With revTPSS, we obtain for the yttrium lutetium aluminum oxide YLuAl2O6 (P-3m1, No. 164) (under uniaxial strain of -1% in the [1-100] direction) a m$_e$* of 0.36 m0. Calculations on orthorhombic LaRhIr (Imma, No. 74) with PBEsol + spin-orbit coupling yield an electron–phonon coupling constant λ of 0.35, a percentage of the electron-phonon coupling constant λ from the three lowest branches of 21 %, a T$_c$ of 0.00 K, a T$_c$ (anisotropic) of 0.00 K, a Sommerfeld constant γ including the electron-phonon factor (1 + λ) of 5.0 mJ/(K² mol of formula units) and a density of states at the Fermi level for both spins of 0.52 per eV per atom. Calculations on Cs2Li2SnCl6 (C2/m) with r²SCAN+rVV10 yield an n-type DOS effective mass of 1.6 m0, a CB effective density of states at 300 K of 5.3e+19 cm⁻³, a CB1–CB2 separation of 0.28 eV, a valence-band hole effective mass of 1.9 m0, a density of states effective mass of holes of 3.6 m0 and a hole effective density of states (Nv) at 300 K of 1.7e+20 cm⁻³. With r²SCAN+U, we obtain for Ba3NpPu2O9 (P-3m1) an energy above the ground-state hull of 44 meV atom⁻¹ and a calculated density of 8.18 g/cm3. Calculations on tetragonal V$_4$PdPt$_5$ (P4/mmm, No. 123) with DFT-r2SCAN yield a formation energy per atom of -0.57 eV per atom. With DFT-r2SCAN, we obtain for IrV2S4 (C2/m) a V spin moment magnitude (with SOC) of 1.73 μ_B. Calculations on triclinic C$_{17}$H$_{12}$BrF$_5$N$_2$ (P1, No. 1) with DFT-HSE06 yield a calculated band gap E$_g$ of 4.54 eV. Calculations on Hf4NbVC6 (C2/m) with HISS yield a calculated band gap E$_g$ of 0.00 eV. With DFT-PBEsol, we obtain for TiNbFe4Sn2 (P4/mmm) a rigidity modulus of 81 GPa and a Young's modulus of 214 GPa. Calculations on orthorhombic Pt$_5$AgP$_2$ (Immm, No. 71) with DFT-r2SCAN yield an Im ε$_{inter}$ at ħω = 3 eV of 12 and an Im ε$_{inter}$ at ħω = 5 eV of 8.4. With DFT-r2SCAN, we obtain for bct Fe$_3$B (at a temperature of 300 K) (remark: metallic, and in good metals electrons carry most of the heat; the lattice part leaves out scattering by electrons, so may be too high) a lattice thermal conductivity along the a axis within a single 100 nm grain of 6.0 W/mK, a κ$_L$ along b in a single 100 nm grain of 6.0 W/mK and a κ$_L$ along c in a single 100 nm grain of 7.6 W/mK. Calculations on tetragonal Sr$_3$MnTiO$_7$ (I4mm, No. 107) with r²SCAN+U yield a √⟨u_c²⟩ of O at 298 K of 0.081 angstrom and an rms thermal displacement of O atoms normal to the c axis at 298 K of 0.083 angstrom.